Calculated properties

Crystal; Symmetry; Case; Theory; Remark; Result
amorphous Fe64B22Si14; -; -; r²SCAN; a learned potential made the glass; "phonon heat capacity C_v(100 K) in the harmonic approximation 0.237 J/(g K); phonon heat capacity C_v(150 K) in the harmonic approximation 0.348 J/(g K); phonon heat capacity C_v(200 K) in the harmonic approximation 0.418 J/(g K); phonon heat capacity C_v(250 K) in the harmonic approximation 0.464 J/(g K); phonon heat capacity C_v(300 K) in the harmonic approximation 0.495 J/(g K); phonon heat capacity C_v(400 K) in the harmonic approximation 0.532 J/(g K)"
CuGdOSe; P4/nmm; -; r2SCAN+SOC; doubtful; "largest local magnetic moment (spin contribution) 6.724 μ_B; maximum absolute local orbital moment 0.001 μ_B"
baddeleyite-type TaON; -; -; r²SCAN; -; formation energy -2.2 eV per atom
InMg; R-3m; -; r²SCAN; -; "volume-specific absorption cross-section σ_abs/V of a small sphere in H₂O (400–700 nm) 7.0 μm²/μm³; volume-specific absorption cross-section σ_abs/V of a small sphere in H₂O (700–1350 nm) 2.0 μm²/μm³"
AuPd2Te6; P-31m; (0001) plane strained biaxially by -2.4%; r²SCAN; -; ε_⊥ (normal to the (0001) plane) 2.877 %
Sn3InCu4La2; P-4m2; -; r²SCAN; -; tin 5p density of states at the Fermi energy per eV per tin atom 0.37
SnCuMg3; Pmma; 119Sn nuclear gamma resonance (NGR) spectrum; r²SCAN; -; "isomeric shift of Sn referred to CaSnO3 or SnO2 2.34 mm/s; Mössbauer quadrupole splitting of tin -0.71 mm/s; V_zz(Sn) 8.41 ×10²¹ V/m²; electric field gradient asymmetry η at the tin nucleus 0.30"
AgRhS2; R3m; -; HSE06; -; formation energy -0.5 eV per atom
GaFeV4C2; P-6m2; -; r²SCAN; -; "first-neighbor distance r(V–C) 2.01 Å; first-neighbor distance r(V–Fe) 2.62 Å; first-neighbor distance r(V–Ga) 2.68 Å"
Ga2In2Mg3; C2/m; -; r²SCAN; -; "ε″ (interband, 0.5 eV) 158; ε″ (interband, 0.75 eV) 123; ε″ (interband, 1 eV) 98; ε″ (interband, 1.25 eV) 60; ε″ (interband, 1.5 eV) 42; ε″ (interband, 2 eV) 22"
AlPrO3; R-3c; (11-20) surface plane, 5.3-Å-thick slab; HSE06; -; net spin moment 0.4 μB/atom
VAgOF4; P21/c; -; r²SCAN; -; "electron effective mass for density of states calculations 35 m₀; effective density of states in the conduction band at 300 K 5.2e+21 per cm³; energy offset of the second conduction band from the first 0.00 eV; hole mass 6.7 m₀; density of states effective mass of holes 9.0 m₀; effective DOS N_v (T = 300 K) 6.8e+20 per cm³"
CaRhSe3; Cmcm; -1% biaxial strain in the (001) plane; PBEsol; -; cell volume per atom 20 Å^3/atom
B2 YCd; Pm-3m; (111) surface, ending in Y over Cd and, on the other side, ending in Cd over Y; r²SCAN; -; "averaged surface energy E_surf 1.22 J/m^2; mean tensile surface stress averaged over in-plane directions 0.8 N/m"
TlNa2SbBr6; R3; -; r2SCAN+rVV10; -; "mean atoms-in-molecules (AIM) charge on Na 0.87 e; mean atoms-in-molecules (AIM) charge on Tl 0.70 e; mean atoms-in-molecules (AIM) charge on Sb 1.44 e; mean atoms-in-molecules (AIM) charge on Br -0.65 e"
MnCuGdGe2; I-4m2; (100) plane strained biaxially by -2.4%; PBEsol+U; -; "density of states within about 0.2 eV of the Fermi energy 0.519 states/eV per atom; degree of spin polarisation around E_F -26.09 %; largest local magnetic moment (spin contribution) 6.955 μ_B"
AuMgSc; P63/mmc; -; r²SCAN; -; "mean atoms-in-molecules (AIM) charge on Sc 1.56 e; mean atoms-in-molecules (AIM) charge on Mg 1.44 e; mean atoms-in-molecules (AIM) charge on Au -2.98 e"
NpSc2CuO8; C2/m; -; HSE06; -; "calculated direct gap E_g^dir 2.08 eV; calculated E_g^SOC 1.82 eV; calculated direct band gap with SOC 2.05 eV"
Tl6SeSF2; P1; -; r2SCAN+rVV10; -; "hull distance 44 meV per atom; atomisation energy per atom 3.13 eV per atom; crystallographic density D_x 8.55 g cm⁻³; ΔH_f (incl. SOC) -0.889 eV per atom"
tetragonal In2S3; -; substitutional Cl impurity at the S site (Cl_S), Wyckoff position 16h (0, 0.01, 0.08), at the chemical potential limit most favourable to the defect; r2SCAN with HSE06 band edges; further charges may be stable; "E_f(q = +1, E_F = E_VBM) -1.64 eV; E_f(q = 0, E_F = E_VBM) 0.21 eV"
La2O2Se; I4/mmm; (105) surface plane; r2SCAN+rVV10; -; surface energy per unit area 1.0 J/m^2
Ga8C3N4; R-3m; -; r²SCAN; -; compression modulus 161 GPa
CdLiBO3; P-1; -; r2SCANh; without LO-TO splitting; top zone-centre optical mode 1280 cm^-1
BaBe2MnCl8; R-3; -; r2SCAN+U; -; formation energy -1.9 eV per atom